Computed values

* BaLaAuSe₃ (P2₁/m): r2SCAN+rVV10 centroid of the occupied Au 5d PDOS (E_VBM = 0) -3.68 eV, per-atom electron population of the occupied Se(4p) states 4.9, centroid of the occupied Se 4p PDOS (E_VBM = 0) -2.40 eV